AsFBr2 [Cm] / rev-vdW-DF2 / hole mass (harmonic mean over directions): 0.868 m_e / shear modulus (Hill average): 5.63 GPa / Young's modulus (Hill average): 14.10 GPa / Poisson's ratio (Hill average): 0.251
pyrite-type CuS2(100) deposited on tetragonal K2MgH4(001) / r²SCAN+rVV10 / shortest distance across: 3.15 Å / interface dipole: 1.52 eV
cubic antiperovskite Sr3SnO, uniaxial strain ∥ [001]: -1.6% / optPBE-vdW / lowest optical phonon at the zone centre (negative if imaginary): 80.17 cm⁻¹
SrMg2PtZn [I4mm] / r²SCAN / electrons per atom (filled shells, Pt 5d): 9.5 / band centre from the Fermi level (filled shells, Pt 5d): -3.14 eV / electrons per atom (filled shells, Zn 3d): 10 / band centre from the Fermi level (filled shells, Zn 3d): -7.44 eV
SrBi2O4 [C2/m], electrons / HSE06+SOC / highest power factor over relaxation time (300 K): 11 ×10¹⁰ W/(m K² s) / highest power factor over relaxation time (600 K): 21 ×10¹⁰ W/(m K² s) / highest power factor over relaxation time (900 K): 30 ×10¹⁰ W/(m K² s)
Pt6AgAu [P4/mmm], biaxially strained by +1.5% in the (001) plane / PBEsol / density of states within about 0.2 eV of the Fermi level: 0.928 states/eV per atom / mean in-plane stress, positive in tension: 2.833 GPa
Ba2Pr2Co4O11 [P2/m] / r²SCAN+U (remark: 4f moments left out) / log moment slope with log volume: 0.21 / hydrostatic bulk modulus: 142 GPa
Hf3Zr3PtBi2 [P-62m] / r²SCAN / quadrupole coupling size (Zr): 27.9 MHz / highest NQR line (Zr): 7.45 MHz / field gradient's asymmetry (Bi): 0.00
Rb2TlAuH6 [Fm-3m] / r²SCAN / elastic Debye temperature: 238.9 K
ScPt on top of GaN(0001) / r²SCAN / interface energy: 0.85 J/m²
FeGe(OH)6 [P1] / HSEsol (remark: in the model cell's axes, which needn't be the real crystal's) / elastic constant C11: 181 GPa / elastic constant C12: 43.4 GPa / elastic constant C13: 46.0 GPa / elastic constant C33: 198 GPa / elastic constant C44: 43.8 GPa / elastic constant C66: 48.9 GPa
Nb2Be [I4/mcm] / r²SCAN / bulk modulus: 171 GPa
RbLiWO4 [I-4], uniaxial strain ∥ [001]: -1.2% / mBJ / calculated smallest direct gap: 6.595 eV
CaNiPdSi2 [I-4m2] / r²SCAN / field gradient Vzz (Ca): -0.43 ×10²¹ V/m² / field gradient's asymmetry (Ca): 0.00 / quadrupole coupling size (Ca): 0.424 MHz / highest NQR line (Ca): 0.091 MHz / field gradient Vzz (Ni): -0.61 ×10²¹ V/m² / field gradient's asymmetry (Ni): 0.00
Co3NiSi8 [Pm-3m] / r²SCAN / mean on site force constant (Co): 257 N/m / mean on site force constant (Ni): 213 N/m / mean on site force constant (Si): 181 N/m
Bi2IrO6 [Pc], 300 K / r²SCAN / frequency below which heat is carried in 100 nm grains (50%): 80 cm-1 / frequency below which heat is carried in 100 nm grains (90%): 418 cm-1
Sr4Mg3F14 [P-62m] / r²SCAN / strongest Raman line: 246 cm-1 / strongest Raman line percent of area: 18 / strongest Raman line efficiency: 3.0 ×10⁻⁹ per cm per sr / total Raman efficiency: 16 ×10⁻⁹ per cm per sr / mean electronic permittivity: 2.17
MnSiN2 [Pna21], (010) surface, ending in N over MnSi, from the bulk band edges / r²SCAN / surface electron affinity: 2.3 eV
B3 beryllium telluride, under +0.75% shear between [110] and [001] / r²SCAN / energy relative to the unstrained cell: 0.207 meV/atom / shear stress: 0.390 GPa
Mg6NiBi2 [P-62m] / r²SCAN / permittivity at 633 nm (ε1): 9.6 / permittivity at 633 nm (ε2): 31
AlTi3N4(1 0 0) surface [Pm-3m], outermost layer Ti2N2, subsurface AlTiN2 / r²SCAN / work function: 2.5 eV
YSc2Ga2 [P4/mbm] / r²SCAN / interband ε2 (0.5 eV): 72 / interband ε2 (0.75 eV): 49 / interband ε2 (1 eV): 41 / interband ε2 (1.25 eV): 34 / interband ε2 (1.5 eV): 22 / interband ε2 (2 eV): 14
ZrTa2Nb [P4/mmm] / r²SCAN / reflectance (450 nm): 49 % / reflectance (550 nm): 48 % / reflectance (633 nm): 63 % / reflectance (650 nm): 65 %
CaLaPd2 [Fm-3m] / r²SCAN / states at the Fermi level per eV per atom of its element (Ca 3d): 0.26 / states at the Fermi level per eV per atom of its element (La 5d): 1.05 / states at the Fermi level per eV per atom of its element (La 4f): 0.060 / states at the Fermi level per eV per atom of its element (Pd 4d): 0.14